formula, symmetry, system, method, result, measured
cubic RbBH₄, "F-43m, cubic", -, r2SCAN+D3, formation energy -0.46 eV per atom, RbBH4 (Fm-3m): formation enthalpy -246 kJ/mol (298 K)
Cl1 O2 Ra1 Sb1, "Cmcm, orthorhombic", -, DFT-HSE06, calculated least direct gap 3.77 eV; calculated band gap with spin-orbit coupling 3.75 eV; calculated least direct gap with spin-orbit coupling 3.75 eV, -
K2Na6PdGa, P4/nmm, -, DFT-r2SCAN, volume 39.3 Å³ per atom, -
Cd1 Mg2 S2 Se4 Zn3, "P1, triclinic", "-4.5% biaxial strain in the (100) plane, other dimensions held", DFT-HSE06, lowest optical phonon at the zone centre (negative if imaginary) 43.04 cm⁻¹, -